DFT results

BaSrMnO4 (space group I4mm), at 300 K | r2SCAN+U | κ<sub>ph</sub>: 6.6 W m⁻¹ K⁻¹ | phonon thermal conductivity of the isotopically pure crystal: 6.7 W m⁻¹ K⁻¹ | polycrystalline lattice thermal conductivity (100 nm grain size): 4.5 W m⁻¹ K⁻¹ | phonon thermal diffusivity D<sub>ph</sub>: 2.7 mm²/s | isochoric heat capacity Cv: 2.49 MJ/(m³ K) | heat-capacity-weighted mean anharmonic linewidth relative to frequency (%): 2.2
InSiS3 (space group P-31m), at 300 K | r2SCAN+rVV10 | a-axis lattice thermal conductivity: 6.9 W m⁻¹ K⁻¹ | κ<sub>lat</sub> (b axis): 6.9 W m⁻¹ K⁻¹ | κ<sub>lat</sub> (c axis): 2.1 W m⁻¹ K⁻¹
Gd<sub>3</sub>CuGeS<sub>7</sub> (space group P6<sub>3</sub>, no. 173), at 600 K | r2SCAN | a-axis lattice thermal conductivity: 1.1 W m⁻¹ K⁻¹ | κ<sub>lat</sub> (b axis): 1.1 W m⁻¹ K⁻¹ | κ<sub>lat</sub> (c axis): 1.1 W m⁻¹ K⁻¹
NiAl<sub>2</sub>GeO<sub>6</sub> (space group R3, no. 146), at 600 K | r2SCAN+U | κ<sub>ph</sub>: 8.8 W m⁻¹ K⁻¹ | phonon thermal conductivity of the isotopically pure crystal: 8.8 W m⁻¹ K⁻¹ | polycrystalline lattice thermal conductivity (100 nm grain size): 6.1 W m⁻¹ K⁻¹ | phonon thermal diffusivity D<sub>ph</sub>: 2.1 mm²/s | isochoric heat capacity Cv: 4.12 MJ/(m³ K) | heat-capacity-weighted mean anharmonic linewidth relative to frequency (%): 2.5
BaSrTe<sub>2</sub> (space group R-3m, no. 166), at 600 K | r2SCAN+rVV10 | a-axis lattice thermal conductivity: 3.1 W m⁻¹ K⁻¹ | κ<sub>lat</sub> (b axis): 3.1 W m⁻¹ K⁻¹ | κ<sub>lat</sub> (c axis): 3.2 W m⁻¹ K⁻¹
NiZr2S4 (space group Cm), at 600 K | r2SCAN | κ<sub>ph</sub>: 4.7 W m⁻¹ K⁻¹ | phonon thermal conductivity of the isotopically pure crystal: 4.7 W m⁻¹ K⁻¹ | polycrystalline lattice thermal conductivity (100 nm grain size): 2.9 W m⁻¹ K⁻¹ | phonon thermal diffusivity D<sub>ph</sub>: 2.2 mm²/s | isochoric heat capacity Cv: 2.08 MJ/(m³ K) | heat-capacity-weighted mean anharmonic linewidth relative to frequency (%): 2.9
MgWO<sub>4</sub> (space group Pbcn, no. 60), at 600 K | r2SCAN | κ<sub>ph</sub>: 3.0 W m⁻¹ K⁻¹ | phonon thermal conductivity of the isotopically pure crystal: 3.0 W m⁻¹ K⁻¹ | polycrystalline lattice thermal conductivity (100 nm grain size): 2.5 W m⁻¹ K⁻¹ | phonon thermal diffusivity D<sub>ph</sub>: 0.88 mm²/s | isochoric heat capacity Cv: 3.37 MJ/(m³ K) | heat-capacity-weighted mean anharmonic linewidth relative to frequency (%): 4.2
La<sub>3</sub>FeO<sub>6</sub> (space group Cmc2<sub>1</sub>, no. 36), at 600 K | r2SCAN+U | κ<sub>ph</sub>: 1.8 W m⁻¹ K⁻¹ | phonon thermal conductivity of the isotopically pure crystal: 1.8 W m⁻¹ K⁻¹ | polycrystalline lattice thermal conductivity (100 nm grain size): 1.5 W m⁻¹ K⁻¹ | phonon thermal diffusivity D<sub>ph</sub>: 0.73 mm²/s | isochoric heat capacity Cv: 2.48 MJ/(m³ K) | heat-capacity-weighted mean anharmonic linewidth relative to frequency (%): 5.7
CuPtRhS4 (space group Imma), at 300 K | r2SCAN | κ<sub>ph</sub>: 19 W m⁻¹ K⁻¹ | phonon thermal conductivity of the isotopically pure crystal: 19 W m⁻¹ K⁻¹ | polycrystalline lattice thermal conductivity (100 nm grain size): 7.7 W m⁻¹ K⁻¹ | phonon thermal diffusivity D<sub>ph</sub>: 8.9 mm²/s | isochoric heat capacity Cv: 2.11 MJ/(m³ K) | heat-capacity-weighted mean anharmonic linewidth relative to frequency (%): 0.54
LiAgGa<sub>2</sub>Te<sub>4</sub> (space group I-4, no. 82), at 300 K | r2SCAN+rVV10 | κ<sub>ph</sub>: 2.5 W m⁻¹ K⁻¹ | phonon thermal conductivity of the isotopically pure crystal: 2.5 W m⁻¹ K⁻¹ | polycrystalline lattice thermal conductivity (100 nm grain size): 1.4 W m⁻¹ K⁻¹ | phonon thermal diffusivity D<sub>ph</sub>: 1.9 mm²/s | isochoric heat capacity Cv: 1.32 MJ/(m³ K) | heat-capacity-weighted mean anharmonic linewidth relative to frequency (%): 1.7
GaCrSe<sub>3</sub> (space group Cmc2<sub>1</sub>, no. 36), at 600 K | r2SCAN+rVV10 | κ<sub>ph</sub>: 5.1 W m⁻¹ K⁻¹ | phonon thermal conductivity of the isotopically pure crystal: 5.2 W m⁻¹ K⁻¹ | polycrystalline lattice thermal conductivity (100 nm grain size): 3.3 W m⁻¹ K⁻¹ | phonon thermal diffusivity D<sub>ph</sub>: 2.8 mm²/s | isochoric heat capacity Cv: 1.82 MJ/(m³ K) | heat-capacity-weighted mean anharmonic linewidth relative to frequency (%): 1.5
cobaltite (CoAsS), at 300 K | r2SCAN | κ<sub>ph</sub>: 29 W m⁻¹ K⁻¹ | phonon thermal conductivity of the isotopically pure crystal: 30 W m⁻¹ K⁻¹ | polycrystalline lattice thermal conductivity (100 nm grain size): 16 W m⁻¹ K⁻¹ | phonon thermal diffusivity D<sub>ph</sub>: 12 mm²/s | isochoric heat capacity Cv: 2.50 MJ/(m³ K) | heat-capacity-weighted mean anharmonic linewidth relative to frequency (%): 0.23
Sc<sub>2</sub>SeS<sub>2</sub> (space group Immm, no. 71), at 300 K | r2SCAN | κ<sub>ph</sub>: 10 W m⁻¹ K⁻¹ | phonon thermal conductivity of the isotopically pure crystal: 10 W m⁻¹ K⁻¹ | polycrystalline lattice thermal conductivity (100 nm grain size): 5.8 W m⁻¹ K⁻¹ | phonon thermal diffusivity D<sub>ph</sub>: 6.1 mm²/s | isochoric heat capacity Cv: 1.66 MJ/(m³ K) | heat-capacity-weighted mean anharmonic linewidth relative to frequency (%): 1.4
SrGe(BO<sub>3</sub>)<sub>2</sub> (space group R-3, no. 148), at 300 K | r2SCAN | κ<sub>ph</sub>: 9.8 W m⁻¹ K⁻¹ | phonon thermal conductivity of the isotopically pure crystal: 9.9 W m⁻¹ K⁻¹ | polycrystalline lattice thermal conductivity (100 nm grain size): 6.1 W m⁻¹ K⁻¹ | phonon thermal diffusivity D<sub>ph</sub>: 4.1 mm²/s | isochoric heat capacity Cv: 2.38 MJ/(m³ K) | heat-capacity-weighted mean anharmonic linewidth relative to frequency (%): 1.3
Ba<sub>2</sub>HfZrO<sub>6</sub> (space group Fm-3m, no. 225), at 600 K | r2SCAN | κ<sub>ph</sub>: 2.6 W m⁻¹ K⁻¹ | phonon thermal conductivity of the isotopically pure crystal: 2.6 W m⁻¹ K⁻¹ | polycrystalline lattice thermal conductivity (100 nm grain size): 2.4 W m⁻¹ K⁻¹ | phonon thermal diffusivity D<sub>ph</sub>: 0.97 mm²/s | isochoric heat capacity Cv: 2.67 MJ/(m³ K) | heat-capacity-weighted mean anharmonic linewidth relative to frequency (%): 6.9
KAgO (space group I4/mmm, no. 139), at 300 K | r2SCAN | κ<sub>ph</sub>: 2.6 W m⁻¹ K⁻¹ | phonon thermal conductivity of the isotopically pure crystal: 2.7 W m⁻¹ K⁻¹ | polycrystalline lattice thermal conductivity (100 nm grain size): 1.8 W m⁻¹ K⁻¹ | phonon thermal diffusivity D<sub>ph</sub>: 1.6 mm²/s | isochoric heat capacity Cv: 1.69 MJ/(m³ K) | heat-capacity-weighted mean anharmonic linewidth relative to frequency (%): 2.3
SrZrSe<sub>3</sub> (space group Pnma, no. 62), at 300 K | r2SCAN+rVV10 | a-axis lattice thermal conductivity: 1.2 W m⁻¹ K⁻¹ | κ<sub>lat</sub> (b axis): 3.0 W m⁻¹ K⁻¹ | κ<sub>lat</sub> (c axis): 1.0 W m⁻¹ K⁻¹
Zn<sub>2</sub>Fe<sub>3</sub>CrO<sub>8</sub> (space group R-3m, no. 166), at 300 K | r2SCAN+U | a-axis lattice thermal conductivity: 22 W m⁻¹ K⁻¹ | κ<sub>lat</sub> (b axis): 22 W m⁻¹ K⁻¹ | κ<sub>lat</sub> (c axis): 23 W m⁻¹ K⁻¹
Ni2MnGeO6 (space group R3), at 300 K | r2SCAN+U | a-axis lattice thermal conductivity: 17 W m⁻¹ K⁻¹ | κ<sub>lat</sub> (b axis): 17 W m⁻¹ K⁻¹ | κ<sub>lat</sub> (c axis): 17 W m⁻¹ K⁻¹
HfTiSi2O8 (space group I-4m2), at 300 K | r2SCAN | a-axis lattice thermal conductivity: 10 W m⁻¹ K⁻¹ | κ<sub>lat</sub> (b axis): 10 W m⁻¹ K⁻¹ | κ<sub>lat</sub> (c axis): 9.4 W m⁻¹ K⁻¹
RhPTe (space group Pbca), at 300 K | r2SCAN | a-axis lattice thermal conductivity: 21 W m⁻¹ K⁻¹ | κ<sub>lat</sub> (b axis): 22 W m⁻¹ K⁻¹ | κ<sub>lat</sub> (c axis): 16 W m⁻¹ K⁻¹
Ag<sub>2</sub>MnP<sub>2</sub>S<sub>6</sub> (space group C2/c, no. 15), at 300 K | r2SCAN+rVV10 | κ<sub>ph</sub>: 1.1 W m⁻¹ K⁻¹ | phonon thermal conductivity of the isotopically pure crystal: 1.1 W m⁻¹ K⁻¹ | polycrystalline lattice thermal conductivity (100 nm grain size): 0.90 W m⁻¹ K⁻¹ | phonon thermal diffusivity D<sub>ph</sub>: 0.65 mm²/s | isochoric heat capacity Cv: 1.75 MJ/(m³ K) | heat-capacity-weighted mean anharmonic linewidth relative to frequency (%): 7.2
CaGd<sub>2</sub>O<sub>4</sub> (space group Pnma, no. 62), at 300 K | r2SCAN | a-axis lattice thermal conductivity: 1.8 W m⁻¹ K⁻¹ | κ<sub>lat</sub> (b axis): 3.8 W m⁻¹ K⁻¹ | κ<sub>lat</sub> (c axis): 1.6 W m⁻¹ K⁻¹
SrCu<sub>3</sub>O<sub>4</sub> (space group Cmmm, no. 65), at 300 K | r2SCAN | κ<sub>ph</sub>: 6.7 W m⁻¹ K⁻¹ | phonon thermal conductivity of the isotopically pure crystal: 6.8 W m⁻¹ K⁻¹ | polycrystalline lattice thermal conductivity (100 nm grain size): 5.0 W m⁻¹ K⁻¹ | phonon thermal diffusivity D<sub>ph</sub>: 2.6 mm²/s | isochoric heat capacity Cv: 2.58 MJ/(m³ K) | heat-capacity-weighted mean anharmonic linewidth relative to frequency (%): 2.7
SrAlIO<sub>6</sub> (space group P-31c, no. 163), at 600 K | r2SCAN | κ<sub>ph</sub>: 4.3 W m⁻¹ K⁻¹ | phonon thermal conductivity of the isotopically pure crystal: 4.3 W m⁻¹ K⁻¹ | polycrystalline lattice thermal conductivity (100 nm grain size): 3.5 W m⁻¹ K⁻¹ | phonon thermal diffusivity D<sub>ph</sub>: 1.5 mm²/s | isochoric heat capacity Cv: 2.83 MJ/(m³ K) | heat-capacity-weighted mean anharmonic linewidth relative to frequency (%): 2.3
beta-SeO<sub>2</sub> (space group Pmc2<sub>1</sub>, no. 26), at 300 K | r2SCAN+rVV10 | a-axis lattice thermal conductivity: 3.3 W m⁻¹ K⁻¹ | κ<sub>lat</sub> (b axis): 1.3 W m⁻¹ K⁻¹ | κ<sub>lat</sub> (c axis): 1.0 W m⁻¹ K⁻¹
YVO<sub>3</sub> (space group P6<sub>3</sub>cm, no. 185), at 300 K | r2SCAN+U | κ<sub>ph</sub>: 11 W m⁻¹ K⁻¹ | phonon thermal conductivity of the isotopically pure crystal: 11 W m⁻¹ K⁻¹ | polycrystalline lattice thermal conductivity (100 nm grain size): 6.2 W m⁻¹ K⁻¹ | phonon thermal diffusivity D<sub>ph</sub>: 4.2 mm²/s | isochoric heat capacity Cv: 2.60 MJ/(m³ K) | heat-capacity-weighted mean anharmonic linewidth relative to frequency (%): 1.8
MgAuO<sub>2</sub> (space group Cmmm, no. 65), at 300 K | r2SCAN | κ<sub>ph</sub>: 15 W m⁻¹ K⁻¹ | phonon thermal conductivity of the isotopically pure crystal: 15 W m⁻¹ K⁻¹ | polycrystalline lattice thermal conductivity (100 nm grain size): 9.3 W m⁻¹ K⁻¹ | phonon thermal diffusivity D<sub>ph</sub>: 5.6 mm²/s | isochoric heat capacity Cv: 2.75 MJ/(m³ K) | heat-capacity-weighted mean anharmonic linewidth relative to frequency (%): 2.8
zinc-blende ZnS, at 300 K | r2SCAN | κ<sub>ph</sub>: 36 W m⁻¹ K⁻¹ | phonon thermal conductivity of the isotopically pure crystal: 41 W m⁻¹ K⁻¹ | polycrystalline lattice thermal conductivity (100 nm grain size): 12 W m⁻¹ K⁻¹ | phonon thermal diffusivity D<sub>ph</sub>: 19 mm²/s | isochoric heat capacity Cv: 1.91 MJ/(m³ K) | heat-capacity-weighted mean anharmonic linewidth relative to frequency (%): 1.8 [measured: thermal conductivity = 26.6 W/(m K) (sphalerite, single crystal, 273 K)]
TaOBr3 (space group C2/m), at 600 K | r2SCAN+rVV10 | κ<sub>ph</sub>: 1.6 W m⁻¹ K⁻¹ | phonon thermal conductivity of the isotopically pure crystal: 1.6 W m⁻¹ K⁻¹ | polycrystalline lattice thermal conductivity (100 nm grain size): 1.5 W m⁻¹ K⁻¹ | phonon thermal diffusivity D<sub>ph</sub>: 1.0 mm²/s | isochoric heat capacity Cv: 1.56 MJ/(m³ K) | heat-capacity-weighted mean anharmonic linewidth relative to frequency (%): 6.3
NiPdO<sub>3</sub> (space group R-3, no. 148), at 600 K | r2SCAN+U | a-axis lattice thermal conductivity: 12 W m⁻¹ K⁻¹ | κ<sub>lat</sub> (b axis): 12 W m⁻¹ K⁻¹ | κ<sub>lat</sub> (c axis): 9.1 W m⁻¹ K⁻¹
Ca<sub>3</sub>SiO<sub>5</sub> (space group P6<sub>3</sub>mc, no. 186), at 300 K | r2SCAN | a-axis lattice thermal conductivity: 3.5 W m⁻¹ K⁻¹ | κ<sub>lat</sub> (b axis): 3.5 W m⁻¹ K⁻¹ | κ<sub>lat</sub> (c axis): 3.6 W m⁻¹ K⁻¹